Computed values

Formula	Space group	Functional	Result
GaZnZr2	P4/mmm, no. 123	r2SCAN	unit-cell volume 73.82 Å³; number of formula units Z 1; volume per atom 18.45 Å³
HfCl3	P-31m, no. 162	rev-vdW-DF2	unit cell volume 186.3 Å³; number of formula units Z 2; volume per atom 23.28 Å³
BeCu2GeTe4	I-4, no. 82	HSE06+D3	volume of the conventional unit cell 390.4 Å³; number of atoms in the cell 16
sphalerite (ZnS)	-	PET-MAD-S 1.6 (machine-learned potential)	unit-cell volume 156.6 Å³; number of atoms in the cell 8; volume per atom 19.58 Å³
ordered AlW0.5Mo0.5	Fm-3m, no. 225	HSE06	cell volume V 239.1 Å³; number of atoms in the cell 16; volume per atom 14.94 Å³
HgCu4	I4/m	HSE06	unit cell volume 138.0 Å³; number of atoms in the cell 10
ordered Al2Se0.5S2.5	Cm, no. 8	rVV10	unit-cell volume (20 atoms) 414.6 Å³
Ga2MgSr2As4	C2/m, no. 12	PBEsol	conventional cell volume (18 atoms) 419.9 Å³; volume per atom 23.33 Å³
In7IrSe20	P1	r2SCAN+rVV10	volume of the conventional unit cell 778.1 Å³; number of formula units Z 1
L12 Ir3Ti	-	MS2	volume of the conventional unit cell (4 atoms) 56.26 Å³; volume per atom 14.07 Å³
AlTiLu2O6	Fm-3m, no. 225	SevenNet-l3i5 (machine-learned potential)	volume of the unit cell 426.1 Å³; number of atoms in the cell 40
MnCaBr6	C2, no. 5	r2SCAN+rVV10	volume of the unit cell (16 atoms) 482.8 Å³
WPbO4	I41/amd, no. 141	r2SCAN+rVV10	conventional cell volume (Z = 4) 409.7 Å³
ZrFe2Si2	I4/mmm, no. 139	PBEsol	volume of the conventional unit cell (10 atoms) 134.2 Å³
LiBeP	P63/mmc	r2SCAN	conventional cell volume (Z = 2) 84.66 Å³; volume per atom 14.11 Å³
PbBrF	P-6m2, no. 187	r2SCAN	conventional cell volume (3 atoms) 69.81 Å³